SCAN predicts that rhombohedral Li2CuRh3S6 [#148] (remark: doubtful: it includes the strain energy of another functional's geometry) has a ΔE_mix vs. P-3m1 LiRhS2 and P-3m1 CuRhS2 of 1.984 meV atom⁻¹.